First-principles data

Crystal & Symmetry & Method & Result \\
\hline
monoclinic Ba$_2$F$_6$Mg & P2$_1$/c & r2SCAN & magnitude of the Mg quadrupole coupling constant 3.67 MHz; highest Mg NQR frequency 1.05 MHz \\
orthorhombic AsBiCu$_2$Rb$_4$ & Amm2 & r²SCAN+rVV10 & magnitude of the Bi quadrupole coupling constant 70.2 MHz; highest Bi NQR frequency 11.2 MHz; V$_{zz}$(As) 3.23 ×10²¹ V/m²; EFG asymmetry parameter η at the As site 0.85; magnitude of the As quadrupole coupling constant 24.3 MHz; highest As NQR frequency 13.5 MHz \\
orthorhombic CeNiRbS$_3$ & Cmcm & r²SCAN+rVV10 & magnitude of the Ni quadrupole coupling constant 56.2 MHz; highest Ni NQR frequency 31.2 MHz \\
γ-MnS & P63mc & r2SCAN & magnitude of the S quadrupole coupling constant 0.201 MHz; highest S NQR frequency 0.104 MHz \\
KLiCu2Cl4 & I222 & r²SCAN+rVV10 & magnitude of the Li quadrupole coupling constant 0.024 MHz; highest Li NQR frequency 0.012 MHz; V$_{zz}$(Cu) -7.87 ×10²¹ V/m²; EFG asymmetry parameter η at the Cu site 0.34; magnitude of the Cu quadrupole coupling constant 41.9 MHz; highest Cu NQR frequency 21.3 MHz \\
tetragonal Ga$_4$LaPd$_8$ & I4/mmm & r2SCAN & magnitude of the Ga quadrupole coupling constant 25.0 MHz; highest Ga NQR frequency 12.6 MHz \\
monoclinic Ca$_2$IrNiO$_6$ & C2/m & r²SCAN+U & magnitude of the Ni quadrupole coupling constant 2.07 MHz; highest Ni NQR frequency 1.09 MHz \\
triclinic Ta$_4$Ti$_2$V & P$\bar{1}$ & r2SCAN & magnitude of the V quadrupole coupling constant 2.03 MHz; highest V NQR frequency 0.418 MHz \\
orthorhombic K$_2$Na(CO$_3$)(HCO$_3$)·2H$_2$O & Pnma & r²SCAN+rVV10 & magnitude of the Na quadrupole coupling constant 4.77 MHz; highest Na NQR frequency 2.45 MHz \\
rhombohedral AgCl$_6$ScTl$_2$ & R$\bar{3}$ & r²SCAN+rVV10 & magnitude of the Sc quadrupole coupling constant 1.87 MHz; highest Sc NQR frequency 0.401 MHz; V$_{zz}$(Cl) 6.18 ×10²¹ V/m²; EFG asymmetry parameter η at the Cl site 0.05; magnitude of the Cl quadrupole coupling constant 12.2 MHz; highest Cl NQR frequency 6.11 MHz \\
orthorhombic PdSbTi & Pnma & r2SCAN & magnitude of the Pd quadrupole coupling constant 14.8 MHz; highest Pd NQR frequency 3.95 MHz; V$_{zz}$(Sb) 8.05 ×10²¹ V/m²; EFG asymmetry parameter η at the Sb site 0.39; magnitude of the Sb quadrupole coupling constant 106 MHz; highest Sb NQR frequency 30.8 MHz \\
BaPtGe & Pnma & r2SCAN & magnitude of the Ge quadrupole coupling constant 48.7 MHz; highest Ge NQR frequency 7.62 MHz \\
KZrSe2F & P2_1/m & r²SCAN+rVV10 & magnitude of the Zr quadrupole coupling constant 25.6 MHz; highest Zr NQR frequency 7.67 MHz; V$_{zz}$(F) 3.39 ×10²¹ V/m²; EFG asymmetry parameter η at the F site 0.24 \\
rhombohedral CaHfO$_{12}$S$_3$ & R3c & r2SCAN & magnitude of the Hf quadrupole coupling constant 254 MHz; highest Hf NQR frequency 54.5 MHz; V$_{zz}$(S) -4.06 ×10²¹ V/m²; EFG asymmetry parameter η at the S site 0.42; magnitude of the S quadrupole coupling constant 6.82 MHz; highest S NQR frequency 3.51 MHz \\
orthorhombic BeTe$_2$Zn & Pmc2$_1$ & r²SCAN+rVV10 & magnitude of the Be quadrupole coupling constant 0.052 MHz; highest Be NQR frequency 0.028 MHz \\
orthorhombic Cs$_2$PbZn & Cmcm & r2SCAN & magnitude of the Zn quadrupole coupling constant 34.5 MHz; highest Zn NQR frequency 10.0 MHz; V$_{zz}$(Pb) 8.46 ×10²¹ V/m²; EFG asymmetry parameter η at the Pb site 0.68 \\
tetragonal As$_4$CrPt$_3$Sr$_2$ & P$\bar{4}$m2 & r2SCAN & magnitude of the Cr quadrupole coupling constant 5.16 MHz; highest Cr NQR frequency 2.94 MHz \\
tetragonal CoGeLa & P4/nmm & r2SCAN & magnitude of the Co quadrupole coupling constant 24.9 MHz; highest Co NQR frequency 5.17 MHz; V$_{zz}$(Ge) 1.23 ×10²¹ V/m²; EFG asymmetry parameter η at the Ge site 0.73; magnitude of the Ge quadrupole coupling constant 5.82 MHz; highest Ge NQR frequency 0.927 MHz \\
monoclinic CrCsP$_2$S$_3$Se$_4$ & C2 & r²SCAN+rVV10 & magnitude of the Cr quadrupole coupling constant 0.795 MHz; highest Cr NQR frequency 0.450 MHz; V$_{zz}$(P) 3.19 ×10²¹ V/m²; EFG asymmetry parameter η at the P site 0.22 \\
CeIn2GaCl6 & P2_1/c & r²SCAN+U & magnitude of the Ga quadrupole coupling constant 3.94 MHz; highest Ga NQR frequency 2.03 MHz \\
triclinic C$_{20}$H$_{16}$ClNO & P$\bar{1}$ & r²SCAN+rVV10 & magnitude of the N quadrupole coupling constant 5.30 MHz; highest N NQR frequency 4.28 MHz; V$_{zz}$(Cl) 34.8 ×10²¹ V/m²; EFG asymmetry parameter η at the Cl site 0.10; magnitude of the Cl quadrupole coupling constant 68.7 MHz; highest Cl NQR frequency 34.4 MHz \\
orthorhombic CsS$_3$ScZn & Cmcm & r²SCAN+rVV10 & magnitude of the Zn quadrupole coupling constant 10.6 MHz; highest Zn NQR frequency 3.18 MHz; V$_{zz}$(Sc) 2.07 ×10²¹ V/m²; EFG asymmetry parameter η at the Sc site 0.27; magnitude of the Sc quadrupole coupling constant 11.0 MHz; highest Sc NQR frequency 2.34 MHz \\
rhombohedral Ac$_2$BrRh & R$\bar{3}$m & r²SCAN+rVV10 & magnitude of the Br quadrupole coupling constant 16.3 MHz; highest Br NQR frequency 8.14 MHz \\
tetragonal Cu$_4$PdSb$_3$Sr$_2$ & P$\bar{4}$m2 & r2SCAN & magnitude of the Pd quadrupole coupling constant 117 MHz; highest Pd NQR frequency 35.2 MHz \\